Al2SnI4Br2 (space group P1) by Hartree-Fock (remark: doubtful: it includes the strain energy of another functional's geometry) → ΔE_mix vs. R3 Al2SnI6 and R3 Al2SnBr6 -9.374 meV/atom